Computed values

| Formula | Symmetry | Functional | Result |
|---|---|---|---|
| Ga$_3$Al$_2$P$_4$Sb | Cm | DFT (r2SCAN) | unit cell volume (20 atoms) 437.2 Å³ |
| Ag$_2$ZnF$_6$ | P2$_1$/c | DFT (r2SCAN) | unit-cell volume (Z = 2) 261.7 Å³ |
| Al$_4$As$_2$PSb | Cm | PET-OMat-S (machine-learned potential) | cell volume V 389.8 Å³; number of formula units Z 2; volume per atom 24.37 Å³ |
| Al$_2$NP | R3m | revTPSS | conventional cell volume (hexagonal axes, Z = 3) 180.7 Å³ |
| HfTaPt$_2$Si$_2$ | Pmn2$_1$ | PET-OMAD-S (machine-learned potential) | unit cell volume 183.5 Å³; number of atoms in the cell 12 |
| Zn$_3$SbI$_3$ | Pm | r2SCAN+D3(BJ)-ATM | volume of the conventional unit cell (Z = 1) 234.3 Å³ |
| Fe$_3$Ni$_2$ | P4/mmm | DFT (r2SCAN) | conventional cell volume (Z = 2) 112.9 Å³ |
| Zr8Al4CN3 | P-3m1 | DFT (r2SCAN) | unit cell volume (Z = 1) 266.3 Å³ |
| PrFe$_3$In$_2$ | P6/mmm | DFT (PBE) | unit cell volume 338.8 Å³; number of formula units Z 3 |
| PdSiTe$_2$ | I$\bar{4}$2d | HSE06+D3 | cell volume V (16 atoms) 412.8 Å³ |
| SnSi$_2$O$_6$ | C222 | rigid-ion Morse (force field) | cell volume V 302.6 Å³; number of formula units Z 2 |
| CsBiTi2O6 | P4/mmm | MACE-MPA-0 (machine-learned potential) | unit cell volume (10 atoms) 128.1 Å³; volume per atom 12.81 Å³ |